First-principles data

1. ordered CdS₀.₅Se₀.₅ [Pmn2₁]: Stillinger-Weber (force field) conventional cell volume (8 atoms) 209.8 Å³, volume per atom 26.22 Å³
2. aluminum selenide [R3]: DFT-PBEsol conventional cell volume (hexagonal axes) 729.9 Å³, number of atoms in the cell 30
3. Nb₂Co₃Si [P6₃/mmc]: DFT-r2SCAN cell volume 150.7 Å³, number of formula units Z 2
4. Ti5In [P4/mmm]: DFT-r2SCAN cell volume (6 atoms) 107.3 Å³